DFT results

Crystal, Space group, Method, Average plasma frequency [eV]
hexagonal ThCu2, "P6/mmm, no. 191", "r2SCAN, from the Fermi surface", 4.83
tetragonal SnSb5Te4, "I4/mmm, no. 139", "r2SCAN+rVV10, from the Fermi surface", 7.03
cubic CeCr2Al20, "Fd-3m, no. 227", "r2SCAN, from the Fermi surface", 2.70